1. C12H24CaCl2N6O7 (space group #5), hole transport: r²SCAN+SOC max. power factor/τ (T = 300 K) 11 ×10¹⁰ W/(m K² s), max. power factor/τ (T = 600 K) 13 ×10¹⁰ W/(m K² s), max. power factor/τ (T = 900 K) 13 ×10¹⁰ W/(m K² s)
2. HfFr2Te3O12 (space group #166): r2SCAN meta-GGA average partial charge on francium by Bader partitioning 0.93 e, average partial charge on hafnium by Bader partitioning 2.77 e, average partial charge on tellurium by Bader partitioning 3.51 e, average partial charge on oxygen by Bader partitioning -1.26 e
3. ZrPdCuAl (space group P63mc): r2SCAN meta-GGA N(E_F) 0.64 per eV per atom
4. Ge2Si (space group #156), biaxial ε_∥ = -0.75%, (0001) plane: GFN1-xTB (tight binding) V/N 23 Å³ per atom
5. amorphous La2O3, interstitial Pt: HSE06 hybrid DFT (remark: this method missed its lab check; a learned potential made the glass) 1σ site-to-site variation in the vertical trap level above E_V, charge state change +4 to +3 1.20 eV, 1σ site-to-site variation in the vertical trap level above E_V, charge state change +3 to +2 0.35 eV, 1σ site-to-site variation in the vertical trap level above E_V, charge state change +1 to +2 0.08 eV, 1σ site-to-site variation in the vertical trap level above E_V, charge state change +1 to 0 0.05 eV, 1σ site-to-site variation in the vertical trap level above E_V, charge state change 0 to +1 0.26 eV, 1σ site-to-site variation in the vertical trap level above E_V, charge state change -1 to 0 0.11 eV
6. LaTm3S6 (space group P21/m): r²SCAN shifted to the HSE06 gap RI at 589 nm (vibration direction 5° from a) 2.63, refractive index n along [010] at λ = 589 nm 2.65, n(589 nm) nearly ⊥ ab 2.66
7. MoCoGa (space group I4mm): r2SCAN meta-GGA V/N 13 Å³ per atom
8. potassium neptunium chloride (K3NpCl7) (space group #8): r²SCAN+U site-resolved magnetic moment (Np) 2.89 Bohr magnetons
9. rubidium copper uranium sulfide (RbCuUS4) (space group #2): r2SCAN meta-GGA 300 K effective density of valence-band states N_V 5.6e+20 cm^-3, spacing between the uppermost valence band and the next one of like spin 0.00 eV, absolute VBM↑–VBM↓ separation 0.01 eV
10. La4AgTe3 (space group P2/c): r²SCAN+rVV10 N(E_F) including spin-orbit coupling 0.82 per eV per atom
11. potassium zinc hydride (K2ZnH4) (space group #62), conduction electrons: r²SCAN+SOC thermoelectric power at 600 K and a carrier density of 1e+18 cm⁻³ -671 uV/K, thermoelectric power at 600 K and a carrier density of 1e+19 cm⁻³ -473 uV/K, thermoelectric power at 600 K and a carrier density of 1e+20 cm⁻³ -278 uV/K, thermoelectric power at 600 K and a carrier density of 1e+21 cm⁻³ -97 uV/K
12. HfSiO4 (space group #141), Si vacancy neighboring a Ti-for-Hf substitution: HSE06 hybrid DFT (remark: the host may rearrange around Ti_Hf–v_Si(-5); Ti_Hf–v_Si(-5) may not be converged; Ti_Hf–v_Si can rearrange into a lower defect; v_Si(-4) may not be converged; v_Si can rearrange into a lower defect) pair binding energy (> 0 is attractive) for E_F at the CBM -1.75 eV
13. In2TeSSe (space group Cc): DFT (PBEsol) min. optical phonon freq. at Γ (imag. as negative) 29.89 cm⁻¹, mean electronic dielectric constant ε_∞ 6.193, long-wavelength refractive index n_∞ averaged over polarisation directions 2.489
14. lead hafnium titanium oxide (Pb5HfTi4O15) (space group #8): r2SCAN meta-GGA bulk modulus 81 GPa
15. Y5AuZn2 intermetallic (space group #140): r2SCAN meta-GGA unscreened Drude plasma energy 1.95 eV, lowest bare plasma energy over all polarisations 1.50 eV, lowest-energy plasmon 12.78 eV, LSPR quality factor −ε′/ε″ (λ = 633 nm) 0.74, solar absorptance of an opaque sample 38 %, VLT (10 nm film) 38 %
16. Pd2La2SbP (space group #187), 121Sb Mössbauer spectrum: r2SCAN meta-GGA Sb IS vs. InSb 2.17 mm/s, signed quadrupole coupling constant (QCC) of Sb 2.07 mm/s, electric field gradient V_zz at Sb -4.71 ×10²¹ V/m², quadrupole asymmetry parameter for antimony 0.00
17. RuZn15 intermetallic (space group #187): r2SCAN meta-GGA ΔH_f 0.0 eV atom⁻¹
18. GaZn2PS2 (space group #36): r2SCAN meta-GGA theoretical bandgap energy 2.6 eV
19. Na2Ca3Si3O10 (space group C2/c): r2SCAN meta-GGA wavenumber ν̃ of the most intense IR line 918 cm⁻¹, maximum IR mode intensity 1625 km/mol, sum of IR intensities 10396 km/mol, highest polar longitudinal optical phonon frequency 1061 cm⁻¹
20. sodium strontium lanthanum sulfide (NaSr2LaS4) (space group #10): HSE06 hybrid DFT (remark: without LO-TO splitting) highest Γ-point phonon frequency 276 cm⁻¹
21. film of tetragonal Pb2ZrTiO6 (110) [perovskite (100)] on cubic ZnAl2O4 (100): r²SCAN+rVV10 shortest distance across the interface 1.78 angstrom, interface dipole -2.73 eV
22. Cmcm Gd3NbO7(100) on I-42d CuGaS2(110), fit 2: r²SCAN+rVV10 interface separation energy 1.35 J m-2, shortest distance across the interface 1.81 angstrom, interface dipole -2.88 eV
23. W(110) on Ti-ended Ti2AlC(0001) (211 MAX structure): r²SCAN+rVV10 work of interfacial separation per unit area 5.85 J m-2, W_adh (upper limit 2 × metal surface energy) 5.85 J m-2, Young contact angle θ_Y 60 degrees, interfacial distance 2.34 angstrom
24. calcium gold oxide (Ca5Au2O8) (space group #139): HSE06+BSE binding energy E_b of the lowest-energy direct exciton 0.879 eV